Computed values

r²SCAN+U shifted to the HSE06 gap run on YFeGe2O7 in C2/m, #12 finished: refractive index (589 nm, 55° from c) = 1.89, b-axis refractive index at 589 nm = 1.92, refractive index for 589 nm light polarised at an angle of 28° to the a-axis = 1.95
r²SCAN shifted to the HSE06 gap run on Na3EuF7 in Cm, #8 finished: b-axis refractive index at 589 nm = 1.26, refractive index for 589 nm light polarised at an angle of 6° to the a-axis = 1.04, refractive index (589 nm, nearly ⊥ ab plane) = 1.25
r²SCAN shifted to the HSE06 gap run on Y2SiO5 in P21/c finished: refractive index for 589 nm light polarised at an angle of 28° to the a-axis = 1.83, b-axis refractive index at 589 nm = 1.84, refractive index (589 nm, 44° from c) = 1.85; vs observed: Y2SiO5 (monoclinic C, C2/c): refractive index 1.8 (single crystal)
r²SCAN shifted to the HSE06 gap run on Sr2Pt3O8 in C2/m, #12 finished: refractive index along a* (λ = 589 nm) = 2.13, real part of the refractive index for E ∥ c at 589 nm = 2.38, b-axis refractive index at 589 nm = 2.39
r²SCAN shifted to the HSE06 gap run on FrGaH3 in C2/m, #12 finished: refractive index (589 nm, 29° from c) = 1.84, b-axis refractive index at 589 nm = 1.89, refractive index for 589 nm light polarised at an angle of 21° to the a-axis = 1.98
r²SCAN+rVV10 shifted to the HSE06 gap run on Cs2H2F in C2/m finished: refractive index for 589 nm light polarised at an angle of 20° to the a-axis = 1.63, b-axis refractive index at 589 nm = 1.64, refractive index (589 nm, 17° from c) = 1.66
r²SCAN+rVV10 shifted to the HSE06 gap run on K3AgU3S8 in R-3m finished: n_o(589 nm) = 3.40, real part of the refractive index for E ∥ c at 589 nm = 2.14
r²SCAN+rVV10 shifted to the HSE06 gap run on Rb2K2CdAs2 in R-3m finished: n_o(589 nm) = 2.49, real part of the refractive index for E ∥ c at 589 nm = 3.58
r²SCAN shifted to the HSE06 gap + SOC run on Li2YBiS4 in P2/m, #10 finished: refractive index for 589 nm light polarised at an angle of 9° to the a-axis = 2.94, refractive index (589 nm, nearly ⊥ ab plane) = 3.16, b-axis refractive index at 589 nm = 3.17
r²SCAN+rVV10 shifted to the HSE06 gap run on Hg2In2ZrCl6 in C2/m, #12 finished: b-axis refractive index at 589 nm = 2.56, refractive index along a* (λ = 589 nm) = 2.56, real part of the refractive index for E ∥ c at 589 nm = 4.14
r²SCAN+rVV10 shifted to the HSE06 gap run on CePuBr6 in C2/m, #12 finished: b-axis refractive index at 589 nm = 1.77, refractive index for 589 nm light polarised at an angle of 35° to the a-axis = 1.84, refractive index (589 nm, 51° from c) = 1.84
r²SCAN+rVV10 shifted to the HSE06 gap run on CsPrCdTe3 in Cmcm, #63 finished: refractive index along the a axis at 589 nm = 2.99, b-axis refractive index at 589 nm = 2.69, real part of the refractive index for E ∥ c at 589 nm = 2.91
r²SCAN shifted to the HSE06 gap run on SrCa2F7 in C2/m, #12 finished: refractive index for 589 nm light polarised at an angle of 47° to the a-axis = 1.45, b-axis refractive index at 589 nm = 1.45, refractive index (589 nm, 43° from c) = 2.51
r²SCAN shifted to the HSE06 gap run on Na3Y(CO3)3 in Ama2 finished: refractive index along the a axis at 589 nm = 1.61, b-axis refractive index at 589 nm = 1.64, real part of the refractive index for E ∥ c at 589 nm = 1.57
r²SCAN+rVV10 shifted to the HSE06 gap run on LaHBr2 in P63/mmc, #194 finished: n_o(589 nm) = 2.12, real part of the refractive index for E ∥ c at 589 nm = 2.03
r²SCAN shifted to the HSE06 gap run on Rb3TiF8 in Cmcm finished: refractive index along the a axis at 589 nm = 1.44, b-axis refractive index at 589 nm = 1.55, real part of the refractive index for E ∥ c at 589 nm = 1.44
r²SCAN shifted to the HSE06 gap run on TlSbB2O6 in Cc, #9 finished: refractive index (589 nm, 18° from c) = 1.85, refractive index for 589 nm light polarised at an angle of 53° to the a-axis = 1.91, b-axis refractive index at 589 nm = 1.91
r²SCAN shifted to the HSE06 gap run on YCuMgSe3 in P21/m, #11 finished: refractive index for 589 nm light polarised at an angle of 38° to the a-axis = 2.86, b-axis refractive index at 589 nm = 3.04, refractive index (589 nm, 25° from c) = 3.06
r²SCAN shifted to the HSE06 gap run on Rb2PdO2 in Immm, #71 finished: refractive index along the a axis at 589 nm = 2.24, b-axis refractive index at 589 nm = 2.04, real part of the refractive index for E ∥ c at 589 nm = 1.92
r²SCAN+U shifted to the HSE06 gap run on kieserite-type NiSeO4·H2O finished: refractive index (589 nm, 3° from c) = 1.74, b-axis refractive index at 589 nm = 1.77, refractive index at 589 nm nearly parallel to a* = 1.81
r²SCAN+rVV10 shifted to the HSE06 gap run on NpICl3 in P21/m, #11 finished: refractive index for 589 nm light polarised at an angle of 43° to the a-axis = 1.98, b-axis refractive index at 589 nm = 2.11, refractive index (589 nm, 40° from c) = 2.57
r²SCAN+rVV10 shifted to the HSE06 gap run on Cs7Co4Se8 in C2/c, #15 finished: b-axis refractive index at 589 nm = 1.61, refractive index (589 nm, 8° from c) = 1.78, refractive index at 589 nm nearly parallel to a* = 1.92
r²SCAN+rVV10 shifted to the HSE06 gap run on NaGdCl4 in P-1 finished: refractive index at 589 nm in a direction 25° from the b axis = 1.73, refractive index for 589 nm light polarised at an angle of 43° to the a-axis = 1.75, refractive index (589 nm, 27° from c) = 1.76
r²SCAN+rVV10 shifted to the HSE06 gap run on C6H12N2O7P2 in P-1, #2 finished: refractive index at 589 nm in a direction 34° from the b axis = 1.55, refractive index for 589 nm light polarised at an angle of 41° to the a-axis = 1.72, refractive index (589 nm, 36° from c) = 1.75
r²SCAN+rVV10 shifted to the HSE06 gap run on BiSe2 in C2/m, #12 finished: b-axis refractive index at 589 nm = 4.41, refractive index (589 nm, 52° from c) = 4.45, refractive index for 589 nm light polarised at an angle of 15° to the a-axis = 4.89
r²SCAN+rVV10 shifted to the HSE06 gap run on C5H6OS2 in Pna21 finished: refractive index along the a axis at 589 nm = 2.18, b-axis refractive index at 589 nm = 1.78, real part of the refractive index for E ∥ c at 589 nm = 2.00
r²SCAN shifted to the HSE06 gap + SOC run on NaBiMgBr6 in P-31c, #163 finished: n_o(589 nm) = 2.22, real part of the refractive index for E ∥ c at 589 nm = 2.14
r²SCAN+rVV10 shifted to the HSE06 gap run on Sr2ZnAsP in Cmc21, #36 finished: refractive index along the a axis at 589 nm = 3.44, b-axis refractive index at 589 nm = 3.38, real part of the refractive index for E ∥ c at 589 nm = 3.35
r²SCAN shifted to the HSE06 gap run on NaYP4O12 in P21/c, #14 finished: b-axis refractive index at 589 nm = 1.60, refractive index along the a axis at 589 nm = 1.60, n(589 nm, E ⊥ ab) = 1.63
r²SCAN+rVV10 shifted to the HSE06 gap run on Tl3Cu3Ta2S8 in C2, #5 finished: refractive index (589 nm, 21° from c) = 2.71, refractive index for 589 nm light polarised at an angle of 28° to the a-axis = 2.73, b-axis refractive index at 589 nm = 2.85
r²SCAN+rVV10 shifted to the HSE06 gap run on CaPbSe2 in P4/mmm, #123 finished: n_o(589 nm) = 4.19, real part of the refractive index for E ∥ c at 589 nm = 4.00
r²SCAN shifted to the HSE06 gap run on ErAsTe in Pnma, #62 finished: refractive index along the a axis at 589 nm = 4.81, b-axis refractive index at 589 nm = 4.93, real part of the refractive index for E ∥ c at 589 nm = 3.80